PET-OMat-S (machine-learned potential) predicts that MgHN in Ama2, orthorhombic has a cell volume of 117.3 Å³ and a number of formula units Z of 4. DFT (PBE) predicts that indium phosphide in R-3m, rhombohedral has a cell volume (hexagonal axes, 12 atoms) of 320.4 Å³. r2SCAN meta-GGA gives GdBO3 in Pnma a cell volume (Z = 4) of 221.6 Å³. r²SCAN+rVV10 predicts that sodium teflate in P1, triclinic has a cell volume of 112.1 Å³ and a number of atoms in the cell of 8. optB88-vdW gives ReMoS4 (rhenium molybdenum sulfide) in Amm2, orthorhombic a cell volume of 219.2 Å³, a number of atoms in the cell of 12 and a volume per atom of 18.27 Å³. DFT (PBEsol) predicts that Si2ZrTiO8 in Imm2 has a cell volume of 232.7 Å³, a number of atoms in the cell of 24 and a volume per atom of 9.698 Å³. DFT-LDA gives Ca2CrMoO8 (calcium chromium molybdenum oxide) in I-4m2, tetragonal a cell volume of 323.8 Å³ and a number of atoms in the cell of 24. r2SCAN meta-GGA predicts that LiTb2Ni6Al7Si2 in Cmmm has a cell volume of 533.2 Å³, a number of atoms in the cell of 36 and a volume per atom of 14.81 Å³. r2SCAN meta-GGA predicts that intermetallic CsCd13 in Fm-3c, cubic has a cell volume (Z = 8) of 2709 Å³. PBE+D3(BJ) gives MoWS4 in P-6m2 a cell volume of 104.2 Å³ and a number of formula units Z of 1. BEEF-vdW predicts that Ca2AuO2Br in R-3m has a cell volume (hexagonal axes, 18 atoms) of 374.9 Å³. DFT (PBEsol) predicts that InGa3As3Bi in R3m has a cell volume (hexagonal axes) of 626.8 Å³, a number of atoms in the cell of 24 and a volume per atom of 26.11 Å³.